Computed values

Cr(110) on CaMoO4(112) (scheelite structure)
functional: r2SCAN+rVV10
remark: this method failed a lab check: a work of adhesion's change between two substrates
W_sep: 1.78 J/m^2
min(W_sep, 2γ_metal): 1.78 J/m^2
Young contact angle θ_Y: 116 degrees

tetragonal ZrZn2Ga (#123)
functional: r2SCAN
ħω_p: 5.04 eV
RMS Fermi velocity: 7.43 ×10⁵ m/s
ρ_0λ product: 15.4 ×10⁻¹⁶ Ω m²
ω_p,min: 4.62 eV
highest plasma frequency ω_p in any direction: 5.25 eV
ρλ product along the best axis: 14.2 ×10⁻¹⁶ Ω m²

LaRuSi (P4/nmm)
functional: r2SCAN
elastic shear modulus: 41 GPa
elastic modulus: 103 GPa

P (Pm-3m), at 10 GPa
functional: SCAN+rVV10
DOS near E_F (about ±0.2 eV): 0.271 states/eV per atom
average Fermi velocity: 16.96 10⁵ m/s

tetragonal YAlO2S (#99), at 600 K
functional: r2SCAN
intragrain lattice thermal conductivity along a for a grain size of 100 nm: 9.0 W/(m K)
intragrain lattice thermal conductivity along b for a grain size of 100 nm: 9.0 W/(m K)
intragrain lattice thermal conductivity along c for a grain size of 100 nm: 4.3 W/(m K)

scheelite-type CaZnF4
functional: r2SCAN
energy above the hull (EAH): 13 meV per atom
E_coh per atom: 4.58 eV/atom
volumetric mass density: 3.97 g/cm^3

trigonal C6H18Cl2N18O4Zn (#143)
functional: r2SCAN+rVV10
Bader volume averaged over Zn sites: 9.5 Å3
Bader volume averaged over C sites: 6.4 Å3
Bader volume averaged over O sites: 15.9 Å3
Bader volume averaged over N sites: 12.9 Å3
Bader volume averaged over H sites: 3.7 Å3
Bader volume averaged over Cl sites: 19.2 Å3

amorphous Si41Y37Sc15Al7 oxide
functional: HSE06
remark: a learned potential made the glass
calculated E_gap (incl. tail states): 5.667 eV